Calculations on the (1 1 4) facet of ZrGa (I41/amd) with r2SCAN yield a WF of 4.06 eV.
Calculations on the complex formed by a Zr-on-Ga substitution and an In-on-Ga substitution in beta-Ga2O3 (C2/m) with r2SCAN yield an association energy (energy cost of separating the pair) for In_Ga⁰ + Zr_Ga⁺¹ -> (In_Ga-Zr_Ga)⁺¹ of 0.01 eV.
With r2SCAN+rVV10 shifted to the HSE06 gap, we obtain for Sr5Se4S (I4/mmm) a direct absorption edge (α = 1 μm⁻¹) of 3.63 eV, a calculated optical absorption onset relative to Eg of 0.54 eV, a direct absorption edge (α = 10 μm⁻¹) of 3.83 eV, a direct optical absorption coefficient α at λ = 589 nm of 0.00 per μm and a maximum theoretical PV efficiency for a 0.5-micrometer-thick absorber (direct absorption only) of 0.8 %.
Calculations on C12H12N2O2S (P-1) with r2SCAN+rVV10 yield a C24 of 2.0 GPa, a C25 of -0.4 GPa, a C26 of 5.6 GPa, a C34 of 7.5 GPa, a C35 of 7.9 GPa and a C36 of 3.3 GPa.
With r2SCAN+rVV10, we obtain for Rb2LiPuBr6 (P21/c) a net magnetization of 0.50 μB per atom.
With HSE06, we obtain for Na3PaF8 (I4/mmm) a calculated smallest direct gap of 6.66 eV, a calculated Eg^SOC of 6.47 eV and a calculated direct band gap with SOC of 6.49 eV.
Calculations on Sr3Sc4O9 (R3) with r2SCANh (remark: without LO-TO splitting) yield a highest-frequency Γ mode without LO–TO splitting of 743 cm-1.
Calculations on Na2Nb2(P2O7)3 (P63/m) with r2SCAN yield an electron band mass of 2.30 m0.